## orthorhombic CaZn$_{2}$ (Imma)
r²SCAN results
shear modulus: 27.0 GPa
Young's modulus: 68.8 GPa
transverse contraction ratio: 0.27
volumetric mass density: 4.59 g/cc
bulk modulus: 50.0 GPa
A^U: 0.61